stannite-type Ag2ZnSnS4, antisite zinc on the tin sublattice, in the growth that favours it most
functional: r2SCAN with HSE06 band edges
formation energy in the -2 charge state with the Fermi level at the valence band maximum: 2.95 eV